Calculated properties

When the Ni-Zn compound Ni11Zn (C2/m) (transition: Curie) is calculated with PBE force theorem, the Curie-Weiss temperature by the force theorem is 325 K, the magnon bandwidth by the force theorem is 425 meV and the spin-wave stiffness by the force theorem is 710 meV Å².

We ran PBE force theorem on YMnAl (Amm2) (transition: Curie) and found that its Curie-Weiss temperature by the force theorem is -744 K.

We ran PBE force theorem on the Hf-Fe compound HfFe5 (F-43m) (transition: Curie) and found that its Curie-Weiss temperature by the force theorem is 1772 K, its magnon bandwidth by the force theorem is 554 meV and its spin-wave stiffness by the force theorem is 525 meV Å².

We ran PBE force theorem on cubic perovskite potassium nickel trifluoride (transition: Néel) and found that its Curie-Weiss temperature by the force theorem is -638 K, its magnon bandwidth by the force theorem is 238 meV and its magnon speed by the force theorem is 84.2 km/s. Experimentally, it has a Curie-Weiss temperature of -851 K (fit above 650 K).

We ran PBE force theorem on iron arsenide (Fe7As) (Im-3m) (transition: Curie) and found that its Curie-Weiss temperature by the force theorem is 1817 K, its magnon bandwidth by the force theorem is 774 meV and its spin-wave stiffness by the force theorem is 248 meV Å².

When CsCr3S3 (P63/m) (transition: Néel) is calculated with PBE force theorem, the Curie-Weiss temperature by the force theorem is -1372 K, the magnon bandwidth by the force theorem is 186 meV and the magnon speed by the force theorem is 60.2 km/s.

When Ba2Ca2Fe4O9 (I4/mmm) (transition: Néel) is calculated with PBE force theorem, the Curie-Weiss temperature by the force theorem is -973 K, the magnon bandwidth by the force theorem is 216 meV and the magnon speed by the force theorem is 69.4 km/s.

We ran PBE force theorem on lutetium manganese germanide (LuMn4Ge2) (P42/mnm) (transition: Néel) and found that its Curie-Weiss temperature by the force theorem is -562 K.

We ran PBE force theorem on rubidium chromium sulfide (Rb2Cr3S4) (Cm) (transition: Néel) and found that its Curie-Weiss temperature by the force theorem is -998 K, its magnon bandwidth by the force theorem is 135 meV and its magnon speed by the force theorem is 36.3 km/s.